A chlorine atom occupying an oxygen lattice site (Cl(O)) in K2Cd(SeO3)2 (R-3m, #166) was studied in HSE06, where its (0/+1) charge transition level above the VBM equals 2.49 eV, its (0/+1) charge transition level below the CBM equals 2.98 eV, its (-1/0) charge transition level above the VBM equals 3.50 eV and its (-1/0) charge transition level below the CBM equals 1.97 eV.
Within HSE06, Cd on Ag's site in AgSO3F (P21) (site 2a at 0.21 0.53 0.22) is found to have a (-1/+1) charge transition level above the VBM of 3.52 eV and a (-1/+1) charge transition level below the CBM of 0.87 eV.